Calculated properties

Crystal  Symmetry  Case  Method  Magnetic moment [μB per atom]  observed
Mg2SeS  P4/mmm  -  r2SCAN+rVV10  0.00  -
hexagonal MnB2  #191  in the unit cell of NbB2  PBEsol  0.94  unstrained MnB2 (AlB2 type, P6/mmm): saturation moment per atom = 0.0633 μB
tetragonal CuGa3P2Se2  #115  -  r2SCAN+rVV10  0.00  -
monoclinic AgCuCrF6  #15  -  r2SCAN+U  0.00  -
monoclinic LiCe5Te8  #5  -  r2SCAN+rVV10  0.07  -
orthorhombic Sc2TiGe  #63  in the unit cell of TiNb2Ge  LDA+SOC  0.34  -
ullmannite-type BiIrS  -  -  r2SCAN  0.00  -
cubic Zr3Hg  #223  -  r2SCAN  0.00  -
hexagonal NiCu  #194  -  r2SCAN  0.00  -
cubic GdPb3  #221  -  r2SCAN  0.00  -
PrSn3  -  (111)-oriented film, t ≈ 8 Å, outermost Sn atoms replaced with In  PBEsol  0.61  -
rhombohedral TaCO4  #148  -  r2SCAN  0.00  -
rhombohedral MgY2Ni9  #160  ε_biax = -1.5% in the (10-10) plane  r2SCAN  0.22  -
cubic Ce3Pt3Sb4  #220  -  r2SCAN+rVV10  0.00  -
orthorhombic MnAl2AsO8  #65  -  r2SCAN+U  0.20  -
MgCrF6  R-3  -  r2SCAN+U  0.25  -